First-principles data

Calculations on Bi2Fe2O9PbTi in Cmm2, No. 35 with r²SCAN+U yield a distance to the convex hull of 17 meV atom⁻¹, a ρ of 7.67 g/cm³ and a formation energy with SOC of -1.776 eV/atom. With r²SCAN+rVV10, we obtain for C14H16MnN2O6 in P21/c, No. 14 a distance to the convex hull of 142 meV atom⁻¹, an E_coh of 4.95 eV/atom and a ρ of 1.76 g/cm³. Calculations on Li6ZnBr8 in Fm-3m with r²SCAN yield a distance to the convex hull of 18 meV atom⁻¹, an E_coh of 3.02 eV/atom and a ρ of 3.79 g/cm³. With r²SCAN+rVV10, we obtain for Br2DyH in R3m, No. 160 (remark: 4f levels left out) a distance to the convex hull of 0.0 meV atom⁻¹ and a ρ of 6.14 g/cm³. With r²SCAN, we obtain for Li4BiRhO6 in C2 a distance to the convex hull of 0.0 meV atom⁻¹, an E_coh of 4.23 eV/atom, a ρ of 6.05 g/cm³ and a formation energy with SOC of -1.598 eV/atom. With r²SCAN, we obtain for CuK2O10Si4 in P21/m, No. 11 a distance to the convex hull of 0.0 meV atom⁻¹, an E_coh of 5.72 eV/atom and a ρ of 2.86 g/cm³. In the lab, it shows a density of 2.86 g/cm³ (single crystal, measured density). Calculations on S4TiTl2 in Pbca, No. 61 with r²SCAN+rVV10 yield a distance to the convex hull of 0.0 meV atom⁻¹, an E_coh of 4.00 eV/atom, a ρ of 5.82 g/cm³ and a formation energy with SOC of -0.827 eV/atom. Calculations on Cl6Fr2HgPd in I4/mmm, No. 139 with r²SCAN+rVV10 yield a distance to the convex hull of 0.0 meV atom⁻¹, a ρ of 5.43 g/cm³ and a formation energy with SOC of -1.461 eV/atom. Calculations on BiK4O8Y3 in R-3m, No. 166 with r²SCAN yield a distance to the convex hull of 23 meV atom⁻¹, an E_coh of 5.16 eV/atom, a ρ of 4.83 g/cm³ and a formation energy with SOC of -2.583 eV/atom. Calculations on AlInSe3 in P61, No. 169 with r²SCAN+rVV10 yield a distance to the convex hull of 0.0 meV atom⁻¹, an E_coh of 3.75 eV/atom and a ρ of 4.74 g/cm³. Calculations on CaO6Ra2W in Fm-3m, No. 225 with r²SCAN yield a distance to the convex hull of 0.0 meV atom⁻¹, an E_coh of 6.02 eV/atom, a ρ of 8.34 g/cm³ and a formation energy with SOC of -3.008 eV/atom. With r²SCAN+U, we obtain for Cd3F12PuTl2 in R-3m, No. 166 a distance to the convex hull of 119 meV atom⁻¹ and a ρ of 5.41 g/cm³.